{"formula": "Rb2NaPbBr5", "sg": "Cmc2_1, No. 36", "xc": "r²SCAN+rVV10", "EFG Vzz (Na) [×10²¹ V/m²]": 0.97, "EFG asymmetry parameter η at the Na site": 0.73, "modulus of the sodium nuclear quadrupole coupling e²Qq/h [MHz]": 2.44, "position of the highest-frequency peak in the sodium NQR spectrum [MHz]": 1.33, "EFG Vzz (Pb) [×10²¹ V/m²]": -8.44, "EFG asymmetry parameter η at the Pb site": 0.86}
{"formula": "SrPO3F", "sg": "P2_1/c, No. 14", "case": "at 600 K", "xc": "r²SCAN", "median vg of heat-carrying phonons [km/s]": 2.4}
{"formula": "MoMnRuAl", "sg": "F-43m, No. 216", "case": "Mössbauer hyperfine parameters of 99Ru", "xc": "r²SCAN", "isomer shift at Ru nuclei with respect to a metallic Ru absorber [mm/s]": -0.08, "e²qQ for Ru [mm/s]": 0.09, "EFG Vzz (Ru) [×10²¹ V/m²]": 1.10, "EFG asymmetry parameter η at the Ru site": 0.00}
{"formula": "pyrochlore La2Zr2O7", "case": "+1.2% biaxial strain in the (111) plane", "xc": "HSE06", "computed minimum direct band gap [eV]": 5.632, "strain energy per atom [meV/atom]": 4.071, "mean in-plane stress (negative in compression) [GPa]": 3.739}
{"formula": "Ba5Ru2O10", "sg": "C2221", "xc": "r²SCAN", "mean Ba on-site force constant [N/m]": 94, "mean Ru on-site force constant [N/m]": 556, "mean O on-site force constant [N/m]": 155}
{"formula": "TiNb5Sb2", "sg": "P-4m2, No. 115", "xc": "r²SCAN", "EFG Vzz (Ti) [×10²¹ V/m²]": -1.35, "EFG asymmetry parameter η at the Ti site": 0.00, "modulus of the titanium nuclear quadrupole coupling e²Qq/h [MHz]": 8.07, "position of the highest-frequency peak in the titanium NQR spectrum [MHz]": 1.73, "EFG Vzz (Sb) [×10²¹ V/m²]": -1.12, "EFG asymmetry parameter η at the Sb site": 0.20}
{"formula": "half-Heusler ScPdSb", "sg": "F-43m, No. 216", "xc": "r²SCAN", "largest linear electro-optic coefficient [pm/V]": 2.85, "max. electro-optic FOM (n³r) [pm/V]": 186, "largest n³r divided by the dielectric constant along the field [pm/V]": 9.60, "index of refraction": 4.026}
{"formula": "AlB2P3", "sg": "P3m1, No. 156", "xc": "HSE06", "computed minimum direct band gap [eV]": 2.271}